DFT results

We ran r²SCAN+rVV10 on trigonal ordered Hg₀.₅Cd₀.₅Te (P3m1) and found that its axial thermal expansivity (1/a)(da/dT) at room temperature is 3.2 ppm/K, its axial thermal expansivity (1/b)(db/dT) at room temperature is 3.2 ppm/K and its c-axis CTE at room temperature is 4.8 ppm/K.
When mullite-type Al₄Bi₂O₉ is calculated with DFT (r2SCAN), the axial thermal expansivity (1/a)(da/dT) at room temperature is 1.7 ppm/K, the axial thermal expansivity (1/b)(db/dT) at room temperature is 7.0 ppm/K and the c-axis CTE at room temperature is 4.8 ppm/K.
We ran r²SCAN+U on TiO (P-62m) and found that its axial thermal expansivity (1/a)(da/dT) at room temperature is 7.5 ppm/K, its axial thermal expansivity (1/b)(db/dT) at room temperature is 7.5 ppm/K and its c-axis CTE at room temperature is 11.7 ppm/K. In experiments on TiO (cubic, Fm-3m), the linear thermal expansion coefficient is 9 10⁻⁶/K.